Simulation summary

HSE06+SOC gives p-type conduction in ZnP4 (zinc tetraphosphide) (space group P4_12_12) a highest power factor over relaxation time (300 K) of 31 ×10¹⁰ W/(m K² s), a highest power factor over relaxation time (600 K) of 57 ×10¹⁰ W/(m K² s) and a highest power factor over relaxation time (900 K) of 73 ×10¹⁰ W/(m K² s).
r2SCAN+rVV10 gives C12H18Cl2N2PdS (space group P-1) an electrons per atom (filled shells, N 2p) of 3.5, a band centre from the valence band top (filled shells, N 2p) of -4.68 eV, an electrons per atom (filled shells, H 1s) of 0.7, a band centre from the valence band top (filled shells, H 1s) of -5.43 eV, an electrons per atom (filled shells, Pd 4d) of 8.8 and a band centre from the valence band top (filled shells, Pd 4d) of -1.57 eV.